Simulation summary

At the r2SCAN level, the (100) facet of Mn2GaGe in I4mm (5.4 Å film) shows a DOS near EF (about ±0.2 eV) of 0.575 states/eV per atom, a spin polarization near the Fermi level of -10.29 % and a largest local magnetic moment (spin contribution) of 3.638 μB.
At the vdW-DF3-opt2 level, Hf2S3Te in P3m1 shows a DOS near EF (about ±0.2 eV) of 0.247 states/eV per atom.
At the LDA level, Ta3NbMo2 in P4/mmm shows a DOS near EF (about ±0.2 eV) of 0.888 states/eV per atom.
At the LDA level, η-AuSn4 in Ccce (+1.5% uniaxial strain along [100]) shows a DOS near EF (about ±0.2 eV) of 0.468 states/eV per atom.
At the GFN1-xTB (tight binding) level, BP in P6_3/mmc (remark: doubtful: it relaxed to a cell whose proportions differ from the given one's by over 8%) shows a DOS near EF (about ±0.2 eV) of 0.452 states/eV per atom, a mean carrier speed at the Fermi energy of 8.218 10⁵ m/s and a total energy per atom referenced to the zinc-blende (B3) structure of 1081 meV per atom.
According to rVV10, CuAl in Cmme (remark: doubtful) has a DOS near EF (about ±0.2 eV) of 0.273 states/eV per atom.
According to PBEsol, TaTiVSi6 in Fmm2 has a DOS near EF (about ±0.2 eV) of 0.444 states/eV per atom, a G_Hill of 114.9 GPa, a Hill-averaged Young's modulus of 282.2 GPa, a ν (Hill average) of 0.228, a longitudinal sound speed in the polycrystalline material of 7.340 km/s and a speed of sound (shear waves, polycrystal) of 4.357 km/s.
At the LDA level, TiTaGaC in P-3m1 (-1.5% biaxial strain in the (0001) plane) shows a DOS near EF (about ±0.2 eV) of 0.277 states/eV per atom.